First-principles data

* CaLaPdGa (space group F-43m): r2SCAN meta-GGA unscreened free-carrier plasma energy ħω_p 4.30 eV, lowest plasmon frequency 11.00 eV, solar energy absorption of an opaque layer 44 %, daylight transmittance of a 10 nm film 27 %, average interband ε₂ between 800 and 2500 nm 17
* zincblende InP, Se–vacancy complex (Se_P–V_P): r2SCAN meta-GGA (remark: the host may rearrange around Se_P–v_P(0)) complex binding energy (Se_P^+ + V_P^- -> (Se_P-V_P)^0, positive = bound) 0.43 eV
* LiDySe2 (space group R-3m), (11-20) surface, 4.0 Å film: EV93 surface ionisation energy 4.91 eV
* Ni3C (space group P6322), Cu replacing Ni (Cu_Ni), 1 in 18: DFT-LDA average DOS within approximately ±0.4 eV of the Fermi level 0.643 states/eV per atom